Computed values

At the r2SCAN+SOC level, p-type transport in CaMg2SbAs (P3m1) (remark: The undoped crystal's own electrons and holes change the coefficient by 10 μV/K or more up to 10¹⁸ per cm³ at 900 K, and the second set's often at heavier doping and lower temperature too. Those values hang on the gap, and on giving electrons and holes the same relaxation time. r2SCAN usually makes a gap too narrow. HSE06 gives these bands a gap of 1.36 eV) shows a peak τ-scaled power factor σS²/τ at 300 K of 4.7 ×10¹⁰ W/(m K² s), a peak τ-scaled power factor σS²/τ at 600 K of 14 ×10¹⁰ W/(m K² s) and a peak τ-scaled power factor σS²/τ at 900 K of 25 ×10¹⁰ W/(m K² s).
At the r2SCAN shifted to the HSE06 gap level, Sc4Zr3O12 (P1) shows a refractive index at 589 nm in a direction 59° from the a axis of 2.07, a RI at 589 nm (35° from the c axis) of 2.10 and a refractive index at 589 nm in a direction 32° from the a axis of 2.11.
According to r²SCAN, La3Ni4Zn4 (Immm) has an elastic stiffness C44 of 15.6 GPa, an elastic stiffness C55 of 1.4 GPa and an elastic stiffness C66 of 48.1 GPa.
At the HSE level, the point defect O_i in arsenic(V) oxide (P2_12_12_1) (remark: further charges may be stable) shows a charge-state transition level (0/-1) referenced to the VBM of 3.19 eV and a charge-state transition level (0/-1) under the CBM of 0.58 eV.